Calculated properties

Within r2SCAN, Zn4B6O12Se (space group I-43m) (remark: signs depend on the cell's orientation) is found to have an ionic contribution to the clamped EO tensor element r<sub>41</sub> of 0.70 pm/V.

monoclinic barium sulfite (BaSO<sub>3</sub>) (space group Pm, monoclinic) was studied in r2SCAN (remark: signs depend on the cell's orientation), where its ionic contribution to the clamped EO tensor element r<sub>11</sub> equals 1.12 pm/V, its ionic contribution to the clamped EO tensor element r<sub>62</sub> equals -1.03 pm/V, its ionic contribution to the clamped EO tensor element r<sub>31</sub> equals 0.86 pm/V, its ionic contribution to the clamped EO tensor element r<sub>53</sub> equals 0.76 pm/V, its ionic contribution to the clamped EO tensor element r<sub>21</sub> equals -0.55 pm/V and its ionic contribution to the clamped EO tensor element r<sub>13</sub> equals -0.30 pm/V.